First-principles data

Calculations on orthorhombic zinc silicon nitride ([001]–[100] shear strain: +5.4%) with r2SCAN+D3(BJ)-ATM yield a static dielectric constant of 9.